Crystal	Space group	Functional	Result
Ag2InGaTe4	I-4	PET-OMAD-S (machine-learned potential)	conventional cell volume (16 atoms) 505.2 Å³
BaCaTi2O6	Amm2, #38	TPSS	conventional cell volume 246.3 Å³; number of atoms in the cell 20
Ag5Zn4Ga	P4/mmm, #123	r²SCAN	conventional cell volume 157.8 Å³; number of atoms in the cell 10; volume per atom 15.78 Å³
GdRuSi	P4/nmm, #129	MACE-MPA-0 (machine-learned potential)	conventional cell volume (6 atoms) 118.7 Å³
NbP	Cmcm	r²SCAN	conventional cell volume (Z = 4) 123.6 Å³
HfTi3Si2C6	P3m1, #156	MACE-MPA-0 (machine-learned potential)	conventional cell volume 152.4 Å³; number of formula units Z 1
Ni2Pd2Au	P-3m1	r²SCAN	conventional cell volume (5 atoms) 70.75 Å³
CsCl-type caesium bromide	-	LDA	conventional cell volume 70.85 Å³; number of formula units Z 1
InAl3Sb4	Amm2, #38	GGA-PBEsol	conventional cell volume 485.7 Å³; number of formula units Z 2; volume per atom 30.36 Å³
Mn3Fe3Si2	Im-3m, #229	GGA-PBE	conventional cell volume (32 atoms) 367.0 Å³
YNi4Sn	Cmmm, #65	r²SCAN	conventional cell volume 179.9 Å³; number of formula units Z 2
Sc4Y4As4BiSb3	R3m, #160	PET-OMat-S (machine-learned potential)	conventional cell volume (hexagonal axes, 48 atoms) 1214 Å³